DFT results

DFT-r2SCAN predicts that Hf2CuP (P21/m, No. 11) has a mean Bader charge (Hf) of 1.46 e, a mean Bader charge (Cu) of -1.22 e and a mean Bader charge (P) of -1.70 e. DFT-r2SCAN gives Ba3ZrNb4O15 (P4bm, No. 100) a gap slope with pressure of -48.7 meV/GPa, a calculated gap slope with log volume of 6.73 eV, a calculated least direct gap slope with log volume of 6.71 eV and a hydrostatic bulk modulus of 138 GPa. DFT-r2SCAN predicts that Mg2PbGeSb4 (I-4, No. 82) has a volume of 33.9 Å³ per atom. DFT-PBEsol gives KLi5Bi2 (P3m1, No. 156) a bulk modulus of 18 GPa. DFT (LDA) gives CdZn2SeTe2 (P2) (+1.2% uniaxial strain along [010]) a calculated smallest direct gap of 0.423 eV. DFT-r2SCAN gives Pd2Pt2Cu (Immm, No. 71) a shear modulus of 58.2 GPa, a Young's modulus of 160 GPa, a Poisson ratio of 0.37, a density of 15.3 g/cm³, a hydrostatic bulk modulus of 212 GPa and a universal anisotropy index of 0.90. DFT-r2SCAN gives KNaMnH9 (Pnma, No. 62) a mean Bader basin volume (K) of 20.4 Å³, a mean Bader basin volume (Na) of 9.2 Å³, a mean Bader basin volume (Mn) of 8.5 Å³ and a mean Bader basin volume (H) of 8.1 Å³. DFT-r2SCAN predicts that a gold atom occupying a rhodium lattice site in ScRhGa5 (P4/mmm, No. 123) (on 1 of 4 sublattice sites) has a density of states within about 0.4 eV of the Fermi level of 0.293 states/eV per atom.